WSi (Pm$\bar{3}$m, cubic); DFT (PBEsol); crystal density: 12.65 g/cm³; average nearest-neighbor distance: 2.624 Å; lattice constant a: 3.030 Å; mean bond length between the Si site and its 8 nearest neighbours: 2.624 Å
LiCo$_3$Rh$_4$ (P$\bar{6}$m2, hexagonal); r2SCAN meta-GGA; crystal density: 9.76 g/cm³; formation energy ΔE$_{cp}$ relative to the most competing phases: 94 meV per atom; cohesive energy: 4.67 eV/atom; DOS(E$_F$): 0.83 per eV per atom
Ca$_3$CoNi$_7$Cu (R3m, rhombohedral); r2SCAN meta-GGA; crystal density: 6.27 g/cm³; formation energy ΔE$_{cp}$ relative to the most competing phases: 39 meV per atom; cohesive energy: 4.02 eV/atom; DOS(E$_F$): 0.68 per eV per atom
Dy$_2$PdPt$_3$In$_2$ (R3m, rhombohedral); DFT (PBE); crystal density: 13.14 g/cm³; formation energy ΔE$_{cp}$ relative to the most competing phases: 33 meV per atom; DOS(E$_F$): 0.48 per eV per atom
YZnInS4 (Imma); r2SCAN+rVV10; crystal density: 4.17 g/cm³; formation energy ΔE$_{cp}$ relative to the most competing phases: 126 meV per atom; cohesive energy: 4.30 eV/atom
TlCu$_2$I$_3$ (Cmcm, orthorhombic); r2SCAN+rVV10; crystal density: 6.30 g/cm³; formation energy ΔE$_{cp}$ relative to the most competing phases: 32 meV per atom; cohesive energy: 2.84 eV/atom
RbCaAs (P4/nmm); r2SCAN meta-GGA; crystal density: 3.17 g/cm³; formation energy ΔE$_{cp}$ relative to the most competing phases: -108 meV per atom; cohesive energy: 2.94 eV/atom
PbPtI$_6$ (R$\bar{3}$, rhombohedral); optB86b-vdW; crystal density: 6.55 g/cm³; formation energy ΔE$_{cp}$ relative to the most competing phases: 58 meV per atom
LiLa$_2$Mg (Fm$\bar{3}$m, cubic); r2SCAN meta-GGA; crystal density: 4.10 g/cm³; formation energy ΔE$_{cp}$ relative to the most competing phases: 65 meV per atom; cohesive energy: 2.79 eV/atom; DOS(E$_F$): 1.13 per eV per atom
CsBr4Cl (Pnma); r2SCAN+rVV10; crystal density: 3.79 g/cm³; formation energy ΔE$_{cp}$ relative to the most competing phases: 21 meV per atom; cohesive energy: 2.13 eV/atom
LuCdGa (P6$_3$mc, hexagonal); r2SCAN meta-GGA; crystal density: 9.31 g/cm³; formation energy ΔE$_{cp}$ relative to the most competing phases: 36 meV per atom; cohesive energy: 3.23 eV/atom; DOS(E$_F$): 0.14 per eV per atom
neodymium nickel arsenide (NdNi2As2) (P4/nmm); r2SCAN meta-GGA; crystal density: 8.28 g/cm³; formation energy ΔE$_{cp}$ relative to the most competing phases: -13 meV per atom; DOS(E$_F$): 0.35 per eV per atom